First-principles data

Calculations on intermetallic LaNiPtAl [R3m, no. 160] with r²SCAN yield a plasma frequency of 4.88 eV, a rms Fermi velocity of 5.39 ×10⁵ m/s, a resistivity times mean free path of 12.5 ×10⁻¹⁶ Ω m², a lowest plasma frequency of 3.82 eV, a highest plasma frequency of 5.34 eV and a resistivity times mean free path along best axis of 11.1 ×10⁻¹⁶ Ω m².